{"formula": "sodium strontium orthoborate", "sg": "#14", "xc": "hybrid DFT (HSE06)", "computed lowest direct bandgap [eV]": 5.68, "computed band-gap energy (incl. SOC) [eV]": 5.68}
{"formula": "Tl₂PbPo₂", "sg": "#166", "xc": "hybrid DFT (HSE06)", "computed lowest direct bandgap [eV]": 0.92, "computed band-gap energy (incl. SOC) [eV]": 0.00}
{"formula": "cesium gold iodide (CsAuI₂)", "sg": "#12", "xc": "hybrid DFT (HSE06)", "computed lowest direct bandgap [eV]": 4.15, "computed band-gap energy (incl. SOC) [eV]": 3.66, "computed minimum vertical band gap in the presence of SOC [eV]": 3.95}
{"formula": "chromium zirconium titanium oxide (CrZrTiO₆)", "sg": "#102", "xc": "hybrid DFT (HSE06)", "computed lowest direct bandgap [eV]": 1.74}
{"formula": "rubidium lithium lead fluoride (Rb₂LiPbF₆)", "sg": "#166", "xc": "DFT (r2SCAN)", "computed lowest direct bandgap [eV]": 1.80, "computed band-gap energy (incl. SOC) [eV]": 1.71}
{"formula": "Ba₄Sb₂Te", "sg": "#122", "xc": "hybrid DFT (HSE06)", "computed lowest direct bandgap [eV]": 1.58}
{"formula": "La3PdGa5O14", "sg": "P321", "xc": "GW (G0W0 from r2SCAN)", "computed lowest direct bandgap [eV]": 4.12, "spectral weight of the quasiparticle peak at the VBM": 0.75, "Z_CBM": 0.77, "computed band-gap energy (incl. SOC) [eV]": 3.99, "computed minimum vertical band gap in the presence of SOC [eV]": 4.10}
{"formula": "TlCaCd₄O(OH)₆F₅", "sg": "#6", "xc": "hybrid DFT (HSE06)", "computed lowest direct bandgap [eV]": 3.44, "computed band-gap energy (incl. SOC) [eV]": 3.34}
{"formula": "gallium titanium oxide (Ga₂TiO₅)", "sg": "#4", "xc": "hybrid DFT (HSE06)", "computed lowest direct bandgap [eV]": 4.84, "computed band-gap energy (incl. SOC) [eV]": 4.84}
{"formula": "CaNiPd3O8", "sg": "R-3m", "xc": "GW (G0W0 from r2SCAN)", "computed lowest direct bandgap [eV]": 2.34, "computed band-gap energy (incl. SOC) [eV]": 2.31, "spectral weight of the quasiparticle peak at the VBM": 0.62, "Z_CBM": 0.72}
{"formula": "ordered In₀.₂₅Al₀.₇₅N", "sg": "#186", "xc": "hybrid DFT (HSE06)", "computed lowest direct bandgap [eV]": 3.99, "computed band-gap energy (incl. SOC) [eV]": 3.98, "theoretical density [g/cm³]": 4.55, "energy relative to competing phases [meV atom⁻¹]": 58}
{"formula": "GeSiO4", "sg": "I-4", "xc": "GW (G0W0 from r2SCAN)", "computed lowest direct bandgap [eV]": 8.71, "spectral weight of the quasiparticle peak at the VBM": 0.81, "Z_CBM": 0.87, "computed band-gap energy (incl. SOC) [eV]": 8.63, "computed minimum vertical band gap in the presence of SOC [eV]": 8.71}
{"formula": "Ba₂Cu(AsO₄)₂", "sg": "#12", "xc": "r2SCAN+U", "computed lowest direct bandgap [eV]": 2.58}
{"formula": "C₁₀H₁₂N₂", "sg": "#9", "xc": "hybrid DFT (HSE06)", "computed lowest direct bandgap [eV]": 3.84, "computed band-gap energy (incl. SOC) [eV]": 3.84}
{"formula": "lithium manganese bromide (LiMnBr₄)", "sg": "#10", "xc": "hybrid DFT (HSE06)", "computed lowest direct bandgap [eV]": 0.53}
{"formula": "Ga2SnGeS6", "sg": "Fdd2", "xc": "HSE06, corrected for spin-orbit coupling", "computed lowest direct bandgap [eV]": 2.08}